gallium vanadate [Cmcm]
functional: PET-MAD-S 1.6+D3(BJ) (machine-learned potential)
lowest Γ-point phonon frequency excluding acoustic modes (imaginary reported as negative): 151.7 1/cm

Sn₂InPtBa [Imm2]
functional: MACE-MPA-0 (machine-learned potential)
lowest Γ-point phonon frequency excluding acoustic modes (imaginary reported as negative): 48.66 1/cm

Ga₂In₂PSb₃ [Cm], at p = 1.5 GPa
functional: PBEsol
lowest Γ-point phonon frequency excluding acoustic modes (imaginary reported as negative): 33.50 1/cm

Al₃NPAs [P3m1], -1% uniaxial strain parallel to [11̄00]
functional: PBEsol
lowest Γ-point phonon frequency excluding acoustic modes (imaginary reported as negative): 46.64 1/cm